{"formula": "Al₃NiZr₃Ge₂", "sg": "P-62m, hexagonal", "xc": "r2SCAN", "energy above hull [meV/atom]": 29, "cohesive energy [eV/atom]": 5.20, "states at Fermi level [per eV per atom]": 0.49, "unenhanced Sommerfeld coefficient [mJ/(mol K²)]": 10.35, "density [g/cm³]": 6.11}